Q: What does r2SCAN+SOC give for CuPd8Fe2 (space group C2/m)?
A: The magnetic anisotropy constant is 0.67 MJ/m³, the magnetic anisotropy energy is 0.33 meV per magnetic atom, the magnetic anisotropy field is 2.5 T, the magnetic hardness parameter is 1.38, the bound on the energy product is 87 kJ/m³ and the spin magnetisation is 0.66 T.